Calculated properties

compound; symmetry; theory; result
Li₂SiS₃; #9; HSE06; "cell volume V 466.9 Å³; number of atoms in the cell 24"
In₇Cs₂Sb; #115; r²SCAN+rVV10; cell volume V (10 atoms) 322.8 Å³